Simulation summary

r²SCAN predicts that tetragonal strontium thioaluminate (#87) has a volume of the unit cell (Z = 2) of 345.4 Å³. r²SCAN gives RbNaCrO4 (Cc) a volume of the unit cell (Z = 4) of 517.2 Å³. mBEEF predicts that tetragonal Be₂CdPbSe₄ (#82) has a volume of the unit cell of 384.1 Å³ and a number of formula units Z of 2. r²SCAN predicts that triclinic Na₂AgI₄ (#2) has a volume of the unit cell (Z = 2) of 484.8 Å³. r²SCAN predicts that trigonal RaRuTeO₆ (#149) has a volume of the unit cell of 143.9 Å³ and a number of atoms in the cell of 9. GGA-PBEsol gives cubic IrAl₂ (#225) a volume of the unit cell of 200.0 Å³, a number of atoms in the cell of 12 and a volume per atom of 16.66 Å³. r²SCAN+U gives orthorhombic AgVF₇ (#66) a volume of the unit cell of 559.1 Å³, a number of formula units Z of 4 and a volume per atom of 15.53 Å³. GGA-PBE gives zinc-blende InP (F-43m) a volume of the unit cell of 211.6 Å³ and a number of formula units Z of 4. GFN1-xTB (tight binding) predicts that rhombohedral ordered In₀.₂₅Ga₀.₂₅Al₀.₅P (#160) has a volume of the unit cell (hexagonal axes) of 547.5 Å³, a number of atoms in the cell of 24 and a volume per atom of 22.81 Å³. r²SCAN predicts that Sc4PdAg (F-43m) has a volume of the unit cell of 2010 Å³, a number of formula units Z of 16 and a volume per atom of 20.94 Å³. r²SCAN gives In4PAs2Sb (P3m1) a volume of the unit cell (8 atoms) of 235.4 Å³. PET-MAD-S 1.6 (machine-learned potential) predicts that cubic YZrSn₄ (#216) has a volume of the unit cell of 599.1 Å³ and a number of formula units Z of 4. r²SCAN gives rhombohedral Y₂MgCu₁₆ (#160) a volume of the unit cell (hexagonal axes) of 781.5 Å³ and a number of atoms in the cell of 57. GGA-PBEsol gives tetragonal Ca₄AsS₂Cl (#139) a volume of the unit cell (16 atoms) of 377.8 Å³. GGA-PBEsol gives orthorhombic Rh₂SiAs (#26) a volume of the unit cell (8 atoms) of 115.8 Å³ and a volume per atom of 14.48 Å³. r²SCAN predicts that orthorhombic HoFeCo (#74) has a volume of the unit cell of 188.3 Å³ and a number of formula units Z of 4. r²SCAN+rVV10 predicts that orthorhombic BaLa₂C₆ (#69) has a volume of the unit cell (Z = 4) of 687.6 Å³. r²SCAN predicts that rhombohedral lithium scandate (#166) has a volume of the unit cell (hexagonal axes, Z = 3) of 149.6 Å³ and a volume per atom of 12.47 Å³. HSE gives HgSiO3 (R-3c) a volume of the unit cell (hexagonal axes, Z = 6) of 285.2 Å³. GGA-PBEsol gives orthorhombic Hg₅BeSe₅Te (#25) a volume of the unit cell (12 atoms) of 332.1 Å³ and a volume per atom of 27.68 Å³. SevenNet-l3i5 (machine-learned potential) predicts that orthorhombic FeBiBr (#31) has a volume of the unit cell (Z = 2) of 132.1 Å³ and a volume per atom of 22.01 Å³. rev-vdW-DF2 predicts that PbCl2 (P63mc) has a volume of the unit cell (6 atoms) of 182.0 Å³. MACE-MPA-0 (machine-learned potential) gives tetragonal Ni₃Cu₄ (#139) a volume of the unit cell of 161.3 Å³ and a number of formula units Z of 2. HSE gives orthorhombic YAgNi (#74) (remark: doubtful: it relaxed to a cell whose proportions differ from the given one's by over 8%) a volume of the unit cell (12 atoms) of 222.9 Å³. HSEsol gives triclinic Mg₃HgCd₈Te₁₂ (#1) a volume of the unit cell of 809.3 Å³ and a number of formula units Z of 1. GGA-PBE gives NaCl-type lanthanum phosphide a volume of the unit cell of 221.3 Å³ and a number of atoms in the cell of 8. MACE-MPA-0 (machine-learned potential) predicts that hexagonal ScIr₂Al₃ (#191) has a volume of the unit cell (6 atoms) of 96.98 Å³. r²SCAN+rVV10 predicts that orthorhombic lithium thiogallate (#33) has a volume of the unit cell of 316.5 Å³, a number of atoms in the cell of 16 and a volume per atom of 19.78 Å³. PET-MAD-S 1.6 (machine-learned potential) predicts that tetragonal K₂TeBr₄ (#139) has a volume of the unit cell of 505.3 Å³ and a number of formula units Z of 2. AM05 predicts that tetragonal RbCdCl₂Br (#123) has a volume of the unit cell of 150.6 Å³ and a number of atoms in the cell of 5. GGA-PBEsol predicts that tetragonal Ni₂OCl₂ (#141) has a volume of the unit cell (20 atoms) of 319.9 Å³. LDA+U predicts that Fe4O5 (Cmcm) (remark: doubtful) has a volume of the unit cell (36 atoms) of 348.8 Å³ and a volume per atom of 9.689 Å³.